GaAlNAs (R3m)
functional: r²SCAN+SOC
E_form: -0.39 eV per atom

chromium fluoride CrF2 (P21/c)
functional: r²SCAN+U
E_form: -2.69 eV per atom
experimental value: formation enthalpy -778 kJ/mol (298 K)

CsBaPO4 (Pnma)
functional: DFT (r2SCAN)
E_form: -2.85 eV per atom

YSI (Pmmn), two-dimensional (2D) nanosheet, 1L nanosheet
functional: rVV10
E_form: -2.02 eV per atom

potassium iron iridium oxide KFeIrO6 (C2)
functional: r²SCAN+U
E_form: -1.10 eV per atom

hafnium zirconium nitride HfZr2N (Immm)
functional: DFT (r2SCAN)
E_form: -1.01 eV per atom

Ti3MnFe4Co4AlSi3 (R3m)
functional: DFT (r2SCAN)
E_form: -0.52 eV per atom

cobalt platinum arsenide CoPt5As (P4/mmm)
functional: DFT (r2SCAN)
E_form: -0.20 eV per atom